Calculated properties

BaSrNb2O6 (space group Fm-3m) / MACE-MPA-0 (machine-learned potential) / conventional cell volume: 557.4 Å³ / number of formula units Z: 4 / volume per atom: 13.94 Å³
LaLi2KP2 (space group P-3m1) / DFT (LDA) / conventional cell volume: 129.9 Å³ / number of atoms in the cell: 6
VNbZr2Si4 (space group Pmmm) / PET-OMAD-S (machine-learned potential) / conventional cell volume (8 atoms): 126.6 Å³
Sn2BaO5 (space group C2/m) / PET-OMat-S (machine-learned potential) / conventional cell volume (Z = 6): 747.8 Å³
SnAg2S2Te (space group Cmc2_1) / DFT-HSE06 / conventional cell volume: 662.0 Å³ / number of atoms in the cell: 24
Pd10CoFe (space group P3m1) / DFT-r2SCAN / conventional cell volume (Z = 1): 174.5 Å³
V4GaGeC2 (space group P-6m2) / r2SCAN+D3(BJ) / conventional cell volume (Z = 1): 92.53 Å³
hexagonal Ce2O3 / r2SCANh / conventional cell volume: 78.75 Å³ / number of formula units Z: 1
SnZn2O4 (space group Pbam) / MACE-MPA-0 (machine-learned potential) / conventional cell volume (14 atoms): 169.4 Å³ / volume per atom: 12.10 Å³
CoRuAlGe (space group F-43m) / DFT-r2SCAN / conventional cell volume (16 atoms): 200.0 Å³
WRu4Ag3 (space group I4/mmm) / r2SCAN+rVV10 / conventional cell volume: 238.9 Å³ / number of formula units Z: 2 / volume per atom: 14.93 Å³
KCrSe2O8 (space group C2/m) / DFT-r2SCAN / conventional cell volume (Z = 2): 350.9 Å³
AgVF6 (space group P42/mcm) / DFT-r2SCAN / conventional cell volume: 209.6 Å³ / number of atoms in the cell: 16
Sn2Mo (space group Fddd) / SG4 / conventional cell volume: 976.2 Å³ / number of atoms in the cell: 48 / volume per atom: 20.34 Å³
In2Ni3La5 (space group I2_13) / DFT-PBE / conventional cell volume: 1033 Å³ / number of formula units Z: 4
CaZnP (space group C2/m) / PBEsol+D3(BJ) / conventional cell volume: 236.1 Å³ / number of formula units Z: 4
In2B3Sb5 (space group R3m) / DFT-PBEsol / conventional cell volume (hexagonal axes): 690.6 Å³ / number of atoms in the cell: 30
ScB5N6 (space group P-62m) / DFT (LDA) / conventional cell volume: 109.6 Å³ / number of formula units Z: 1 / volume per atom: 9.135 Å³
NbScSi2 (space group Pmn2_1) / PET-OMat-S (machine-learned potential) / conventional cell volume (Z = 2): 133.1 Å³
PtV3Hf2 (space group R-3m) / DFT-PBEsol / conventional cell volume (hexagonal axes): 286.3 Å³ / number of atoms in the cell: 18
TaGaSrO5 (space group C2/c) / PET-OMat-S (machine-learned potential) / conventional cell volume: 452.2 Å³ / number of formula units Z: 4 / volume per atom: 14.13 Å³
FeHfBa2O6 (space group Fm-3m) / DFT-r2SCAN (remark: doubtful) / conventional cell volume (40 atoms): 530.9 Å³
Cd3HgS4 (space group Pm-3m) / WC / conventional cell volume: 159.8 Å³ / number of atoms in the cell: 8 / volume per atom: 19.98 Å³
Cd4Mg2SeTe5 (space group P3m1) / DFT (LDA) / conventional cell volume (12 atoms): 377.4 Å³